First-principles data

Q: What does PBEsol+DMFT give for IrNi₃(110) (P4/mmm) (7.3 Å slab)?
A: The Sommerfeld coefficient is 43.04 mJ/(mol K²).

Q: What does r2SCAN meta-GGA give for Pt₂AgAu (R-3m)?
A: The formation energy relative to the convex hull is 20 meV atom⁻¹, the cohesive energy of the solid is 4.44 eV atom⁻¹, the total density of states (TDOS) at EF is 0.42 per eV per atom, the band value of the electronic specific heat coefficient is 3.92 mJ/(mol K²), the volumetric mass density is 17.84 g cm⁻³ and the formation energy with SOC is -0.022 eV atom⁻¹.

Q: What does r²SCAN+U give for Cs₄Co₃F₁₀ (P-1)?
A: The isochoric molar heat capacity at 50 K is 134 J/(mol K), the isochoric molar heat capacity at 100 K is 246 J/(mol K), the isochoric molar heat capacity at 200 K is 350 J/(mol K), the isochoric molar heat capacity at 298 K is 386 J/(mol K), the isochoric molar heat capacity at 600 K is 413 J/(mol K) and the isochoric molar heat capacity at 1000 K is 420 J/(mol K).

Q: What does PBEsol+DMFT give for the (110) surface of WRuGe2 (Fm-3m) (4.3 Å film)?
A: The Sommerfeld coefficient is 5.156 mJ/(mol K²).

Q: What does r2SCAN meta-GGA give for molybdenum trioxide (MoO3) (Pna2₁)?
A: The phonon entropy at 50 K is 4.8 J/(mol K), the phonon entropy at 100 K is 18.0 J/(mol K), the phonon entropy at 200 K is 48.8 J/(mol K), the phonon entropy at 298 K is 74.8 J/(mol K), the phonon entropy at 600 K is 132.0 J/(mol K) and the phonon entropy at 1000 K is 179.6 J/(mol K).
In experiments on MoO3 (Pnma), the standard entropy is 18.68 cal/(mol K) (298 K).

Task: estimate the r²SCAN+rVV10 result for Ba₄SnP₄ (P4₂/nmc).
Answer: phonon entropy at 50 K 60.3 J/(mol K), phonon entropy at 100 K 150.3 J/(mol K), phonon entropy at 200 K 278.1 J/(mol K), phonon entropy at 298 K 361.8 J/(mol K), phonon entropy at 600 K 514.8 J/(mol K) and phonon entropy at 1000 K 628.2 J/(mol K)

Q: What does r2SCAN meta-GGA give for the Fe₃Ga₄ crystal?
A: The excess volume relative to the pure elements is -14.24 %, the formation enthalpy ΔHf is -73.71 kJ/mol, the signed distance to the convex hull of competing phases (negative if stable) is 1.54 kJ/mol, the elastic modulus (E) is 157.500 GPa, the bulk modulus is 117.8 GPa and the G is 61.6 GPa.

Q: What does r2SCAN meta-GGA give for TlCu₂O₂ (Imma)?
A: The isochoric molar heat capacity at 50 K is 40.0 J/(mol K), the isochoric molar heat capacity at 100 K is 63.5 J/(mol K), the isochoric molar heat capacity at 200 K is 91.0 J/(mol K), the isochoric molar heat capacity at 298 K is 105.5 J/(mol K), the isochoric molar heat capacity at 600 K is 119.0 J/(mol K) and the isochoric molar heat capacity at 1000 K is 122.5 J/(mol K).